Simulation summary

| compound | symmetry | method | remark | ΔEf [eV per atom] | measured |
|---|---|---|---|---|---|
| Hf₄NbS₈Te₂ | P3m1 | rVV10 | - | -1.40 | - |
| Zn₅In₂Te₈ | I4̄m2 | r2SCAN+rVV10 | - | -0.49 | - |
| Hf₃Zr₅O₄ | Imm2 | r2SCAN+D3(BJ)-ATM | - | -1.91 | - |
| Gd₈AgGa₇O₂₄ | P2₁/c | r²SCAN | - | -2.78 | - |
| Nb7Ge3 | P63mc | r²SCAN | - | -0.33 | - |
| Tb2Er3Si4 | P21/c | r²SCAN | - | -0.85 | - |
| Pd₉GaSb₂ | P4/mmm | r²SCAN | - | -0.42 | - |
| Cu2InGaS4 | I-4 | PET-OMAD-S+D3(BJ) (machine-learned potential) | - | -0.61 | - |
| Pb₄ZnSe₂Te₃ | I4mm | PET-OMat-S (machine-learned potential) | - | -0.38 | - |
| aluminium phosphide | P4₂/mnm | HSE06 | doubtful: it includes the strain energy of another functional's geometry | -0.67 | AlP (F-43m): formation enthalpy -39.8 kcal/mol (298 K) |
| Ti₈ON₃ | C2/m | r²SCAN | - | -1.57 | - |
| perovskite praseodymium scandate | - | r2SCAN0 | - | -3.86 | - |